Computed values

crystal	symmetry	case	functional	remark	formation energy [eV per atom]
ordered Cd$_{0.5}$Zn$_{0.5}$Se$_{0.5}$Te$_{0.5}$	R3m, rhombohedral	-	hybrid DFT (HSE06)	-	-0.64
Zr2Ru3Ga2	C2/m	-	DFT (r2SCAN)	-	-0.56
C$_{6}$H$_{3}$Br$_{3}$O$_{2}$	P2$_{1}$2$_{1}$2$_{1}$, orthorhombic	-	r²SCAN+rVV10	-	-0.21
Mg2Ag	P-62m	-	DFT (r2SCAN)	-	-0.14
In1 La1 Mg1 Zn2	F222, orthorhombic	chemically ordered, F222	DFT-PBEsol	-	-0.35
pyrochlore Pt$_{2}$In$_{2}$O$_{7}$	-	-	DFT (r2SCAN)	-	-1.29
Gd2 Ge1 O5	Pnma, orthorhombic	-	DFT (r2SCAN)	-	-3.09
Ca2 Cu1 P2 Pd1	P$\bar{6}$m2, hexagonal	-	DFT-PBEsol	-	-0.97
Ca2Si3	Immm	-	MACE-MPA-0 (machine-learned potential)	-	-0.37
K1 P2 Pa1	R$\bar{3}$m, rhombohedral	-	HSEsol	-	-1.00
Cr1 Ge2 Rh4	R$\bar{3}$m, rhombohedral	-	DFT (r2SCAN)	-	-0.43
Pb1 Rh1 Sc1	Pnma, orthorhombic	-	DFT (LDA)	doubtful: it includes the strain energy of another functional's geometry	-0.51
Sr$_{2}$Sb$_{2}$O$_{7}$ weberite	-	-	DFT (r2SCAN)	-	-2.33
TaIn2F8	C2/m	-	DFT (r2SCAN)	doubtful: it includes the strain energy of another functional's geometry	-2.86
S8 V1 Zr3	R$\bar{3}$m, rhombohedral	2D slab, 1-layer	r²SCAN+rVV10	-	-1.56
Cs2 S4 W1	P2$_{1}$/m, monoclinic	-	r²SCAN+rVV10	-	-1.20